crystal, space group, system, functional, remark, result
Hf2V3Pt, R-3m, "neutral Pt-on-V antisite, 24-atom cell, from the pure elements", r²SCAN, -, E_form -1.44 eV
PtTe2S6, "C2/m, No. 12", -, r2SCAN+rVV10, without LO-TO splitting, highest-frequency Γ mode without LO–TO splitting 352 1/cm
GaAs0.4375Sb0.5625/Al0.25Ga0.75As0.5Sb0.5 on InP(001), -, -, HSE06 + SOC, -, conduction band discontinuity ΔEc (positive if higher in Al0.25Ga0.75As0.5Sb0.5) 0.177 eV; valence band discontinuity ΔEv (positive if higher in GaAs0.4375Sb0.5625) 0.190 eV; calculated Eg(GaAs0.4375Sb0.5625) 0.693 eV; calculated Eg(Al0.25Ga0.75As0.5Sb0.5) 1.06 eV
Cs3PbZn2F9, "P-3m1, No. 164", -, r2SCAN shifted to the HSE06 gap, -, refractive index extrapolated to infinite wavelength 1.65; clamped-ion dielectric permittivity ε(∞) 2.71; refractive index n (λ = 589 nm) 1.66; static electronic birefringence 0.002; Δn at 589 nm 0.002; reciprocal dispersive power 51